First-principles data

- HfCo₂SiB in I4mm: DFT-r2SCAN imaginary part of the interband dielectric function at 3 eV 11, imaginary part of the interband dielectric function at 5 eV 9.4
- YTiZn₂ in P4/mmm: DFT-r2SCAN imaginary part of the interband dielectric function at 0.5 eV 27, imaginary part of the interband dielectric function at 0.75 eV 35, imaginary part of the interband dielectric function at 1 eV 35, imaginary part of the interband dielectric function at 1.25 eV 26, imaginary part of the interband dielectric function at 1.5 eV 22, imaginary part of the interband dielectric function at 2 eV 19
- Sr₂Ag₇Al₃ in P2/m: DFT-r2SCAN imaginary part of the interband dielectric function at 0.5 eV 69, imaginary part of the interband dielectric function at 0.75 eV 45, imaginary part of the interband dielectric function at 1 eV 26, imaginary part of the interband dielectric function at 1.25 eV 19, imaginary part of the interband dielectric function at 1.5 eV 13, imaginary part of the interband dielectric function at 2 eV 7.9
- Ca₂Mg₃Au₂Al in Cm: DFT-r2SCAN imaginary part of the interband dielectric function at 0.5 eV 90, imaginary part of the interband dielectric function at 0.75 eV 54, imaginary part of the interband dielectric function at 1 eV 36, imaginary part of the interband dielectric function at 1.25 eV 21, imaginary part of the interband dielectric function at 1.5 eV 16, imaginary part of the interband dielectric function at 2 eV 13